Simulation summary

cubic NbFe (space group Pm$\bar{3}$m) was studied in r²SCAN, where its average volume per atom equals 14.6 Å^3/atom.
tetragonal Ca$_{5}$Au$_{2}$N$_{4}$ (space group P4/ncc) was studied in r²SCAN, where its average volume per atom equals 18.8 Å^3/atom.